DFT results

Compound & Symmetry & Functional & Maximum acousto-optic figure of merit M$_{2}$ for longitudinal waves [10⁻¹⁵ s³/kg] & Largest Brillouin scattering figure of merit n⁷p²/ρv [10⁻⁹ m² s/kg] & Pressure derivative of the average refractive index (dn/dP) [10⁻³ per GPa] & Maximum stress-optic constant C [per TPa] \\
\hline
NaInSi$_{2}$O$_{6}$ & C2/c, no. 15 & r2SCAN meta-GGA & 0.40 & 25.9 & 0.99 & 4.73 \\